Computed values

Crystal; Space group; Theory; Electron population outside the atomic regions per formula unit
Rh₂Zr₃; P4/mmm, no. 123; DFT-r2SCAN; 0.07
PtBa₈N₂; C2/c, no. 15; r2SCAN+rVV10; 0.26
La2OI3; C2/m; r2SCAN+rVV10; 0.10
ZnSr₂Ba₅; Pbam, no. 55; DFT-r2SCAN; 0.17
CdRhTb₄; F4̄3m, no. 216; DFT-r2SCAN; 0.05
Ba3Al; Pnma; DFT-r2SCAN; 0.27
In₂Sr₆O; Fm3̄m, no. 225; DFT-r2SCAN; 0.52
RhLaSr₂Ba; P4/mmm, no. 123; DFT-r2SCAN; 0.29
Ba3MoN3; P63/m; r2SCAN+rVV10; 0.20
Al₂Y₅Te; I4/mcm, no. 140; DFT-r2SCAN; 0.20
Ba5Zn2; C2/c; DFT-r2SCAN; 0.17
AuCs₃Cl; P2₁/m, no. 11; r2SCAN+rVV10; 0.12